DFT results

According to r²SCAN+rVV10, AgRh2Ir3Sb4Te8 [P-3] has a unit-cell volume (36 atoms) of 828.4 Å³. According to MACE-MPA-0 (machine-learned potential), Cu2SiTe4 [I-42m] has a volume of the conventional unit cell (Z = 2) of 396.1 Å³ and a volume per atom of 28.30 Å³. According to SevenNet-l3i5+D3(BJ) (machine-learned potential), AlNO4 [P3_221] has a unit-cell volume of 187.7 Å³, a number of atoms in the cell of 18 and a volume per atom of 10.43 Å³. At the OFR2 level, ZrTi6Sn2Si2 [R3m] shows a cell volume V (hexagonal axes) of 573.5 Å³ and a number of formula units Z of 3.